Simulation summary

* AlSb (F4̄3m, cubic): AM05 cell volume V 234.5 Å³, number of atoms in the cell 8, volume per atom 29.32 Å³